First-principles data

Calculations on valence-band holes in CuAu-ordered CuAlSe2 with r2SCAN + SOC yield a thermopower at 900 K for a doping level of 1e+18 cm⁻³ of 716 μV/K, a thermopower at 900 K for a doping level of 1e+19 cm⁻³ of 519 μV/K, a thermopower at 900 K for a doping level of 1e+20 cm⁻³ of 325 μV/K and a thermopower at 900 K for a doping level of 1e+21 cm⁻³ of 158 μV/K.
With HSE06 + SOC, we obtain for electrons in Ge7Si25 in P1 a thermopower at 900 K for a doping level of 1e+18 cm⁻³ of -614 μV/K, a thermopower at 900 K for a doping level of 1e+19 cm⁻³ of -447 μV/K, a thermopower at 900 K for a doping level of 1e+20 cm⁻³ of -255 μV/K and a thermopower at 900 K for a doping level of 1e+21 cm⁻³ of -98 μV/K.
Calculations on valence-band holes in h-BN with r2SCAN + SOC yield a thermopower at 900 K for a doping level of 1e+18 cm⁻³ of 832 μV/K, a thermopower at 900 K for a doping level of 1e+19 cm⁻³ of 634 μV/K, a thermopower at 900 K for a doping level of 1e+20 cm⁻³ of 435 μV/K and a thermopower at 900 K for a doping level of 1e+21 cm⁻³ of 236 μV/K.
With r2SCAN + SOC, we obtain for valence-band holes in ZrMo2O8 in No. 164 a thermopower at 900 K for a doping level of 1e+18 cm⁻³ of 890 μV/K, a thermopower at 900 K for a doping level of 1e+19 cm⁻³ of 691 μV/K, a thermopower at 900 K for a doping level of 1e+20 cm⁻³ of 493 μV/K and a thermopower at 900 K for a doping level of 1e+21 cm⁻³ of 296 μV/K.
With HSE06 + SOC, we obtain for valence-band holes in FeOCl-type TiNI a thermopower at 900 K for a doping level of 1e+18 cm⁻³ of 81 μV/K, a thermopower at 900 K for a doping level of 1e+19 cm⁻³ of 317 μV/K, a thermopower at 900 K for a doping level of 1e+20 cm⁻³ of 227 μV/K and a thermopower at 900 K for a doping level of 1e+21 cm⁻³ of 132 μV/K.
With HSE06 + SOC, we obtain for electrons in Ba(BF4)F in Pmn21 a thermopower at 900 K for a doping level of 1e+18 cm⁻³ of -571 μV/K, a thermopower at 900 K for a doping level of 1e+19 cm⁻³ of -374 μV/K, a thermopower at 900 K for a doping level of 1e+20 cm⁻³ of -188 μV/K and a thermopower at 900 K for a doping level of 1e+21 cm⁻³ of -73 μV/K.
Calculations on mobile electrons in Sr2Cu2O5 in No. 55 with r2SCAN + SOC (remark: The undoped crystal's own electrons and holes change the coefficient by 10 μV/K or more up to 10²¹ per cm³ at 300 K, up to 10²¹ at 600 K and up to 10²¹ at 900 K, and the second set's often at heavier doping and lower temperature too. Those values hang on the overlap, and on giving electrons and holes the same relaxation time. r2SCAN can close a real gap) yield a thermopower at 900 K for a doping level of 1e+18 cm⁻³ of -35 μV/K, a thermopower at 900 K for a doping level of 1e+19 cm⁻³ of -35 μV/K, a thermopower at 900 K for a doping level of 1e+20 cm⁻³ of -35 μV/K and a thermopower at 900 K for a doping level of 1e+21 cm⁻³ of -40 μV/K.
Calculations on valence-band holes in ordered CdTe0.5Se0.25S0.25 in No. 121 with r2SCAN + SOC (remark: The undoped crystal's own electrons and holes change the coefficient by 10 μV/K or more up to 10¹⁸ per cm³ at 900 K, and the second set's often at heavier doping and lower temperature too. Those values hang on the gap, and on giving electrons and holes the same relaxation time. r2SCAN usually makes a gap too narrow. HSE06 gives these bands a gap of 1.16 eV) yield a thermopower at 900 K for a doping level of 1e+18 cm⁻³ of 494 μV/K, a thermopower at 900 K for a doping level of 1e+19 cm⁻³ of 452 μV/K, a thermopower at 900 K for a doping level of 1e+20 cm⁻³ of 269 μV/K and a thermopower at 900 K for a doping level of 1e+21 cm⁻³ of 126 μV/K.
With HSE06 + SOC, we obtain for holes in PtSe2 in R-3m a thermopower at 900 K for a doping level of 1e+18 cm⁻³ of -158 μV/K, a thermopower at 900 K for a doping level of 1e+19 cm⁻³ of -11 μV/K, a thermopower at 900 K for a doping level of 1e+20 cm⁻³ of 223 μV/K and a thermopower at 900 K for a doping level of 1e+21 cm⁻³ of 78 μV/K.
With HSE06 + SOC, we obtain for holes in LaMgGa in P-62m a thermopower at 900 K for a doping level of 1e+18 cm⁻³ of -2 μV/K, a thermopower at 900 K for a doping level of 1e+19 cm⁻³ of -1 μV/K, a thermopower at 900 K for a doping level of 1e+20 cm⁻³ of 11 μV/K and a thermopower at 900 K for a doping level of 1e+21 cm⁻³ of 70 μV/K.
Calculations on mobile electrons in Zn2(BO3)(OH) in No. 4 with HSE06 + SOC yield a thermopower at 900 K for a doping level of 1e+18 cm⁻³ of -542 μV/K, a thermopower at 900 K for a doping level of 1e+19 cm⁻³ of -345 μV/K and a thermopower at 900 K for a doping level of 1e+20 cm⁻³ of -162 μV/K.
Calculations on holes in Y3TaO7 in P-1 with HSE06 + SOC yield a thermopower at 900 K for a doping level of 1e+18 cm⁻³ of 824 μV/K, a thermopower at 900 K for a doping level of 1e+19 cm⁻³ of 626 μV/K, a thermopower at 900 K for a doping level of 1e+20 cm⁻³ of 428 μV/K and a thermopower at 900 K for a doping level of 1e+21 cm⁻³ of 232 μV/K.
Calculations on valence-band holes in BaPtF in No. 166 with r2SCAN + SOC (remark: The undoped crystal's own electrons and holes change the coefficient by 10 μV/K or more up to 10¹⁹ per cm³ at 600 K and up to 10²⁰ at 900 K, and the second set's often at heavier doping and lower temperature too. Those values, of which some even have their sign reversed, hang on the gap, and on giving electrons and holes the same relaxation time. r2SCAN usually makes a gap too narrow. HSE06 gives these bands a gap of 0.75 eV) yield a thermopower at 900 K for a doping level of 1e+18 cm⁻³ of -201 μV/K, a thermopower at 900 K for a doping level of 1e+19 cm⁻³ of -134 μV/K, a thermopower at 900 K for a doping level of 1e+20 cm⁻³ of 343 μV/K and a thermopower at 900 K for a doping level of 1e+21 cm⁻³ of 235 μV/K.
With r2SCAN + SOC, we obtain for valence-band holes in LiBaBS3 in No. 14 a thermopower at 900 K for a doping level of 1e+18 cm⁻³ of 688 μV/K, a thermopower at 900 K for a doping level of 1e+19 cm⁻³ of 490 μV/K, a thermopower at 900 K for a doping level of 1e+20 cm⁻³ of 293 μV/K and a thermopower at 900 K for a doping level of 1e+21 cm⁻³ of 110 μV/K.
Calculations on valence-band holes in ordered Mg0.5Zn0.5GeO3 in No. 15 with r2SCAN + SOC yield a thermopower at 900 K for a doping level of 1e+18 cm⁻³ of 867 μV/K, a thermopower at 900 K for a doping level of 1e+19 cm⁻³ of 669 μV/K, a thermopower at 900 K for a doping level of 1e+20 cm⁻³ of 471 μV/K and a thermopower at 900 K for a doping level of 1e+21 cm⁻³ of 272 μV/K.
Calculations on valence-band holes in orthorhombic Sb2Se3 in No. 62 with HSE06 + SOC yield a thermopower at 900 K for a doping level of 1e+18 cm⁻³ of 691 μV/K, a thermopower at 900 K for a doping level of 1e+19 cm⁻³ of 510 μV/K, a thermopower at 900 K for a doping level of 1e+20 cm⁻³ of 314 μV/K and a thermopower at 900 K for a doping level of 1e+21 cm⁻³ of 141 μV/K.
Calculations on valence-band holes in Ta2Co2AlSb in No. 122 with HSE06 + SOC yield a thermopower at 900 K for a doping level of 1e+18 cm⁻³ of 733 μV/K, a thermopower at 900 K for a doping level of 1e+19 cm⁻³ of 561 μV/K, a thermopower at 900 K for a doping level of 1e+20 cm⁻³ of 366 μV/K and a thermopower at 900 K for a doping level of 1e+21 cm⁻³ of 191 μV/K.
Calculations on mobile electrons in minium (Pb3O4) with HSE06 + SOC yield a thermopower at 900 K for a doping level of 1e+18 cm⁻³ of -513 μV/K, a thermopower at 900 K for a doping level of 1e+19 cm⁻³ of -317 μV/K and a thermopower at 900 K for a doping level of 1e+20 cm⁻³ of -142 μV/K.
Calculations on valence-band holes in RbAuCl4 in No. 15 with HSE06 + SOC (remark: The holes are so heavy that they may hop rather than move in bands, which the calculation assumes) yield a thermopower at 900 K for a doping level of 1e+18 cm⁻³ of 839 μV/K, a thermopower at 900 K for a doping level of 1e+19 cm⁻³ of 641 μV/K, a thermopower at 900 K for a doping level of 1e+20 cm⁻³ of 442 μV/K and a thermopower at 900 K for a doping level of 1e+21 cm⁻³ of 243 μV/K.
With r2SCAN + SOC, we obtain for valence-band holes in Na2B2O4(OH)4·6H2O in No. 2 (remark: The holes are so heavy that they may hop rather than move in bands, which the calculation assumes) a thermopower at 900 K for a doping level of 1e+18 cm⁻³ of 781 μV/K, a thermopower at 900 K for a doping level of 1e+19 cm⁻³ of 582 μV/K, a thermopower at 900 K for a doping level of 1e+20 cm⁻³ of 383 μV/K and a thermopower at 900 K for a doping level of 1e+21 cm⁻³ of 177 μV/K.
With r2SCAN + SOC, we obtain for valence-band holes in CsNdS2 in No. 166 a thermopower at 900 K for a doping level of 1e+18 cm⁻³ of 786 μV/K, a thermopower at 900 K for a doping level of 1e+19 cm⁻³ of 588 μV/K, a thermopower at 900 K for a doping level of 1e+20 cm⁻³ of 393 μV/K and a thermopower at 900 K for a doping level of 1e+21 cm⁻³ of 216 μV/K.
Calculations on valence-band holes in cubic CeO2 with r2SCAN + SOC yield a thermopower at 900 K for a doping level of 1e+18 cm⁻³ of 900 μV/K, a thermopower at 900 K for a doping level of 1e+19 cm⁻³ of 702 μV/K, a thermopower at 900 K for a doping level of 1e+20 cm⁻³ of 504 μV/K and a thermopower at 900 K for a doping level of 1e+21 cm⁻³ of 307 μV/K.
Calculations on valence-band holes in Ag3Rh(PO4)2 in No. 12 with HSE06 + SOC yield a thermopower at 900 K for a doping level of 1e+18 cm⁻³ of 790 μV/K, a thermopower at 900 K for a doping level of 1e+19 cm⁻³ of 592 μV/K, a thermopower at 900 K for a doping level of 1e+20 cm⁻³ of 394 μV/K and a thermopower at 900 K for a doping level of 1e+21 cm⁻³ of 200 μV/K.
Calculations on holes in CuAlTeS in Cc with HSE06 + SOC yield a thermopower at 900 K for a doping level of 1e+18 cm⁻³ of 703 μV/K, a thermopower at 900 K for a doping level of 1e+19 cm⁻³ of 506 μV/K, a thermopower at 900 K for a doping level of 1e+20 cm⁻³ of 319 μV/K and a thermopower at 900 K for a doping level of 1e+21 cm⁻³ of 168 μV/K.